According to r2SCAN with HSE06 band edges, a Tb antisite on the Y site (Tb_Y) in trigonal Rb2TbYO4 (P-3m1) (in the growth regime where the defect forms most readily) has an energy of formation for net charge 0 with the electron chemical potential at the VBM of 0.02 eV.

At the r2SCAN+rVV10 with HSE06 band edges level, the Zn vacancy (V_Zn) in orthorhombic Ba2ZnSb2 (Ibam) (in the growth regime where the defect forms most readily) shows an energy of formation for net charge 0 with the electron chemical potential at the VBM of 1.00 eV, an energy of formation for net charge -1 with the electron chemical potential at the VBM of 1.02 eV and an energy of formation for net charge -2 with the electron chemical potential at the VBM of 1.10 eV.